DFT (LDA) gives orthorhombic In2TeN [Ama2, #40] a cell volume V of 816.8 Å³, a number of formula units Z of 8 and a volume per atom of 25.52 Å³.
PET-OMat-S (machine-learned potential) gives trigonal Pb3MgSe2Te2 [P3m1, #156] a conventional cell volume of 634.6 Å³ and a number of atoms in the cell of 16.
DFT-PBE predicts that TiNbRu4NiAl3 [Amm2] has a unit cell volume (Z = 2) of 284.0 Å³.
r2SCAN+rVV10 predicts that monoclinic sodium lanthanum cerium sulfide Na3LaCe2S6 [C2/m, #12] has a conventional cell volume (Z = 2) of 592.1 Å³.
DFT-HSE06 gives orthorhombic ordered Cd0.25Hg0.75S0.5Se0.5 [Amm2, #38] a unit cell volume of 441.4 Å³ and a number of atoms in the cell of 16.
DFT-HSE06 predicts that tetragonal Pt-Fe-Ga compound Pt4Fe4Ga [I4/mmm, #139] has a cell volume V (18 atoms) of 256.2 Å³.
DFT-r2SCAN gives rock-salt ScSb [Fm-3m] a conventional cell volume of 203.5 Å³, a number of atoms in the cell of 8 and a volume per atom of 25.44 Å³.
N12 gives cubic LiRb2AsF6 [Fm-3m, #225] a volume of the unit cell of 580.1 Å³ and a number of formula units Z of 4.
DFT-HSE06 predicts that orthorhombic Li6O2Te [Pmmn, #59] has a volume of the conventional unit cell (Z = 2) of 270.2 Å³.
DFT-r2SCAN gives monoclinic palladium selenide Pd7Se2 [P21/c, #14] a volume of the conventional unit cell of 284.8 Å³, a number of formula units Z of 2 and a volume per atom of 15.82 Å³.
PET-OMat-S (machine-learned potential) predicts that tetragonal sodium copper zinc telluride NaCuZnTe2 [P-4m2, #115] has a unit cell volume (Z = 1) of 131.6 Å³ and a volume per atom of 26.31 Å³.
DFT-r2SCAN gives TiPd5Sb [P4/mmm] a cell volume V (Z = 1) of 117.1 Å³.
DFT-r2SCAN predicts that tetragonal titanium tantalum carbide TiTaC2 [I41/amd, #141] has a volume of the unit cell of 170.2 Å³ and a number of atoms in the cell of 16.
MACE-MPA-0 (machine-learned potential) gives CoNi5 [P2/m] a cell volume V (6 atoms) of 65.65 Å³ and a volume per atom of 10.94 Å³.
PET-OMat-S (machine-learned potential) gives trigonal InLiKCsCl6 [P3m1, #156] a unit cell volume of 299.4 Å³ and a number of formula units Z of 1.
DFT-r2SCAN predicts that AlZr2N MAX phase has a cell volume of 131.2 Å³ and a number of atoms in the cell of 8.
DFT-PBEsol predicts that Ti4Ag4Cu4Al3Ga [P-43m] has a unit cell volume (16 atoms) of 235.2 Å³ and a volume per atom of 14.70 Å³.
rev-vdW-DF2 predicts that rhombohedral tin zinc sulfide SnZnS2 [R3m, #160] has a cell volume V (hexagonal axes, 12 atoms) of 297.3 Å³ and a volume per atom of 24.78 Å³.
r2SCAN+D4 gives orthorhombic SBr2 [Aea2, #41] a unit cell volume of 393.6 Å³ and a number of atoms in the cell of 12.
r2SCAN+U+rVV10 gives orthorhombic CrBiGeO5 [Pnnm, #58] a volume of the conventional unit cell of 378.2 Å³ and a number of atoms in the cell of 32.
r2SCAN+D3(BJ) predicts that orthorhombic cadmium tin oxide CdSn3O4 [Amm2, #38] has a volume of the unit cell of 269.2 Å³, a number of atoms in the cell of 16 and a volume per atom of 16.83 Å³.
DFT (LDA) gives monoclinic GaBSb2 [C2/m, #12] a unit-cell volume (8 atoms) of 154.7 Å³ and a volume per atom of 19.34 Å³.
DFT-r2SCAN predicts that Sr3BN3 [P4/mmm] has a unit cell volume (Z = 1) of 122.8 Å³.
DFT (LDA) gives cubic Ag [Im-3m, #229] a unit-cell volume (2 atoms) of 32.80 Å³.
DFT-r2SCAN gives Sr12AgPt3 [R-3] a unit cell volume (hexagonal axes, Z = 3) of 2116 Å³.
DFT-PBEsol gives monoclinic NbAlP2Cl2 [P2/m, #10] a cell volume of 109.4 Å³, a number of formula units Z of 1 and a volume per atom of 18.23 Å³.
PET-OMAD-S (machine-learned potential) predicts that rhombohedral rubidium thallium iodide RbTlI2 [R-3m, #166] has a unit cell volume (hexagonal axes) of 531.7 Å³ and a number of atoms in the cell of 12.
GFN1-xTB (tight binding) predicts that orthorhombic GeSi4C [Imm2, #44] has a unit cell volume of 223.0 Å³ and a number of atoms in the cell of 12.
DFT-r2SCAN predicts that monoclinic platinum palladium iridium silicide PtPd2IrSi4 [Pm, #6] has a volume of the unit cell of 117.6 Å³ and a number of formula units Z of 1.
r2SCAN+U gives tetragonal potassium lithium iron fluoride K2LiFeF6 [P4/mmm, #123] a volume of the unit cell of 130.1 Å³ and a number of formula units Z of 1.
PET-OMAD-S (machine-learned potential) gives monoclinic SnBe2GeP2As2 [C2, #5] a cell volume V of 312.4 Å³ and a number of formula units Z of 2.
r2SCAN+rVV10 gives PbHg2S2Br2 [I212121] a unit-cell volume (28 atoms) of 833.0 Å³.